First-principles data

MACE-MPA-0+D3(BJ) (machine-learned potential) gives baddeleyite (zirconia) a volume of the conventional unit cell (Z = 4) of 145.0 Å³ and a volume per atom of 12.08 Å³.